Computed values

formula	space group	system	functional	remark	result
CsH4I2N	I41/amd, no. 141	-	r²SCAN+rVV10	-	mean Cs Bader volume 41.4 Å3; mean N Bader volume 16.5 Å3; mean H Bader volume 3.8 Å3; mean I Bader volume 63.2 Å3
BiLiSr	Pnma, no. 62	-	r²SCAN + spin-orbit coupling	The undoped crystal's own electrons and holes change the coefficient by 10 μV/K or more up to 10¹⁸ per cm³ at 600 K and up to 10¹⁹ at 900 K, and the second set's often at heavier doping and lower temperature too. Those values hang on the gap, and on giving electrons and holes the same relaxation time. r2SCAN usually makes a gap too narrow	intrinsic σ/τ at 300 K 0.00029 ×10¹⁸ per Ω m s; intrinsic σ/τ at 600 K 0.060 ×10¹⁸ per Ω m s; intrinsic σ/τ at 900 K 0.48 ×10¹⁸ per Ω m s
AsCa2MgP	Cmc21, no. 36	-	DFT-r2SCAN	-	ε(0) 14.5
AlBCsHO9P2	P21/c, no. 14	-	DFT-r2SCAN	-	ω_max 3806 cm⁻¹; maximum longitudinal phonon frequency at the Gamma point 3806 cm⁻¹; phonon band centre 620 cm⁻¹; Debye temperature from the mean phonon frequency 1189 K; maximum phonon gap 2556 cm⁻¹; ZPVE 115.3 meV atom⁻¹
ClSSc	Pmmn, no. 59	gallium incorporated on the scandium sublattice (Ga_Sc), substitution level 1/8	HSE06+D3(BJ)	-	theoretical largest eigenvalue gap in the neighborhood of the Fermi level 2.699 eV; theoretical HOMO-LUMO gap 2.699 eV
BiGaPt2Zr2	I-42d, no. 122	(0 0 1) facet, outermost layer a half layer of Pt, subsurface Zr2GaBi	DFT-r2SCAN	-	work function 3.87 eV
Ca3O6W	R-3, no. 148	vacant tungsten site (Va_W), crystallographic site 3a located at 0, 0, 0	r²SCAN with HSE06 band edges	further charges may be stable	transition level ε(−1/0) measured from the VBM 2.31 eV; transition level ε(−1/0) measured down from the CBM 2.57 eV; transition level ε(−2/−1) measured from the VBM 2.60 eV; transition level ε(−2/−1) measured down from the CBM 2.28 eV; transition level ε(−4/−2) measured from the VBM 3.09 eV; transition level ε(−4/−2) measured down from the CBM 1.78 eV
Ge4HfNi2Ti	P4mm, no. 99	-	DFT-HSE06	-	lowest optical phonon frequency at Γ (imaginary shown as negative) 89.22 cm⁻¹
CoCu2S4Si	Pmn21, no. 31	-	DFT-HSE06	-	theoretical Eg^dir 2.32 eV
La4Pt9Rh3	Pm-3m, no. 221	interstitial boron (B_i)	DFT-r2SCAN	-	Eb of one added B atom 3.30 eV; ΔV_rel(B_i) 3.2 Å3; change in total magnetic moment of the cell on adding one B atom -5.87 Bohr magnetons
HgN2W	P63/mmc, no. 194	-	DFT-r2SCAN	-	bulk modulus B0 209 GPa
SSe2TeZn4	I-42m, no. 121	-	DFT-r2SCAN	-	shear modulus of elasticity 30 GPa; Young modulus 78 GPa